Simulation summary

r²SCAN gives tetragonal AgAuI₂ (space group No. 115) a cell volume V of 138.5 Å³, a number of atoms in the cell of 4 and a volume per atom of 34.62 Å³.